DFT (LDA) gives AgAl (P6_3/mmc) a conventional cell volume of 63.06 Å³ and a number of formula units Z of 2.